We ran LDA on 1T-platinum disulfide (P-3m1) and found that its unit-cell volume is 49.54 Å³, its number of atoms in the cell is 3 and its volume per atom is 16.51 Å³.
We ran vdW-DF2 on Ga5In3Sb5As3 (Pmm2) and found that its unit-cell volume is 525.8 Å³, its number of formula units Z is 1 and its volume per atom is 32.86 Å³.
When (NH4)2CO3·H2O (Pnma) is calculated with r²SCAN+rVV10, the unit-cell volume (Z = 4) is 574.6 Å³.
We ran OFR2 on palladinite (palladium oxide) and found that its unit-cell volume (4 atoms) is 49.51 Å³.